Computed values

Task: estimate the r2SCAN result for MnSb2O4 (P42/mbc).
Answer: cell volume V (Z = 4) 457.0 Å³

Task: estimate the r2SCAN+SOC result for the barium zinc silicide BaZn3Si (R3m, #160).
Answer: unit cell volume (hexagonal axes) 345.4 Å³ and number of formula units Z 3

Task: estimate the PW91 result for HfZrTi2N4 (Cmmm).
Answer: conventional cell volume 174.6 Å³, number of formula units Z 2 and volume per atom 10.91 Å³

Q: What does r2SCAN give for ruthenium tetraphosphide (P41212, #92)?
A: The volume of the unit cell (20 atoms) is 310.2 Å³ and the volume per atom is 15.51 Å³.

Q: What does r2SCAN+rVV10 give for CdIn4P4Se (R3m, #160)?
A: The volume of the unit cell (hexagonal axes) is 780.3 Å³, the number of formula units Z is 3 and the volume per atom is 26.01 Å³.

Task: estimate the PBEsol result for the zirconium ruthenium antimonide ZrRu2Sb (P4/mmm, #123).
Answer: unit-cell volume (Z = 1) 66.09 Å³

Q: What does rev-vdW-DF2 give for Ti2S2SeTe (Cm, #8)?
A: The unit-cell volume is 259.9 Å³, the number of formula units Z is 2 and the volume per atom is 21.66 Å³.

Q: What does rVV10 give for LaHI2 (R3m, #160)?
A: The cell volume V (hexagonal axes, Z = 3) is 362.8 Å³.